First-principles data

DFT-r2SCAN predicts that Ca$_{5}$Au$_{12}$Al$_{2}$ intermetallic [C2/m] has a N(E$_{F}$) of 0.35 per eV per atom. DFT-r2SCAN predicts that Mg$_{2}$PtAu intermetallic [P4/mmm] has a N(E$_{F}$) of 0.25 per eV per atom. r²SCAN+rVV10 predicts that barium zirconium arsenide (BaZrAs$_{2}$) [R-3m] has a N(E$_{F}$) of 0.13 per eV per atom. DFT-r2SCAN gives erbium rhodium boride (ErRhB$_{4}$) [Pbam] a N(E$_{F}$) of 0.22 per eV per atom. DFT-r2SCAN predicts that Ca2Zn6Sn [P-3m1] has a N(E$_{F}$) of 0.32 per eV per atom. DFT-r2SCAN gives V$_{6}$IrGa intermetallic [Pm-3] a N(E$_{F}$) of 0.93 per eV per atom. DFT-r2SCAN gives ScGa intermetallic [I4$_{1}$/amd] a N(E$_{F}$) of 0.72 per eV per atom. DFT-r2SCAN predicts that Cu3Ag [P63/mmc] has a N(E$_{F}$) of 0.32 per eV per atom. DFT-r2SCAN predicts that Hf3Co2 [C2/m] has a N(E$_{F}$) of 0.69 per eV per atom. DFT-r2SCAN gives MnPt$_{6}$Cu intermetallic [P4/mmm] a N(E$_{F}$) of 0.81 per eV per atom. DFT-r2SCAN gives ScPdAg intermetallic [Cmcm] a N(E$_{F}$) of 0.51 per eV per atom. DFT-r2SCAN predicts that Zr$_{2}$CoRh intermetallic [Pmn2$_{1}$] has a N(E$_{F}$) of 0.49 per eV per atom. DFT-r2SCAN gives SrInSn3 [Pnma] a N(E$_{F}$) of 0.50 per eV per atom. DFT-r2SCAN gives Ca$_{2}$YAg$_{9}$ intermetallic [R-3m] a N(E$_{F}$) of 0.49 per eV per atom. DFT-r2SCAN predicts that yttrium bismuth sulfide (Y$_{6}$BiS$_{4}$) [Cmcm] has a N(E$_{F}$) of 0.64 per eV per atom. DFT-r2SCAN gives Sc$_{2}$MgZn$_{3}$ intermetallic [P-3m1] a N(E$_{F}$) of 0.54 per eV per atom.